Simulation summary

Formula  Symmetry  Case  Theory  Remark  Result
double perovskite Ba$_{2}$InNbO$_{6}$  -  antisite indium on the niobium sublattice  HSE06 hybrid DFT  further charges may be stable  transition level above valence band (0/-2) 0.83 eV; transition level below conduction band (0/-2) 4.29 eV
tetragonal Ba$_{2}$MnO$_{3}$F  P4/nmm, No. 129  -  r2SCAN+U  -  elastic constant (C11) 149 GPa; elastic constant (C12) 79.1 GPa; elastic constant (C13) 65.5 GPa; elastic constant (C33) 135 GPa; elastic constant (C44) 34.9 GPa; elastic constant (C66) 77.5 GPa
monoclinic C$_{4}$H$_{12}$N$_{18}$O$_{4}$Zn  P2$_{1}$/c, No. 14  -  r2SCAN+rVV10  -  electrons per atom (filled shells, Zn 3d) 10; band centre from the valence band top (filled shells, Zn 3d) -4.33 eV; electrons per atom (filled shells, C 2p) 1.8; band centre from the valence band top (filled shells, C 2p) -6.13 eV; electrons per atom (filled shells, O 2p) 5.1; band centre from the valence band top (filled shells, O 2p) -4.06 eV
tetragonal Li$_{6}$NI$_{3}$  I4/m, No. 87  -  r2SCAN shifted to the HSE06 gap  -  refractive index at long wavelengths 1.99; electronic permittivity 3.95; refractive index at 589 nm 2.06; birefringence at long wavelengths 0.006; birefringence at 589 nm 0.003; Abbe number 18